Computed values

Task: estimate the DFT (r2SCAN) result for Gd3Sc5O12 [Ia-3d] (at 300 K).
Answer: monoisotopic lattice thermal conductivity 2.5 W m⁻¹ K⁻¹, isochoric volumetric heat capacity 2.45 MJ/(m³ K), heat-capacity-weighted phonon–phonon linewidth in per cent of frequency 3.8 and cubic anharmonic force as a percentage of the harmonic force at classical thermal displacements 15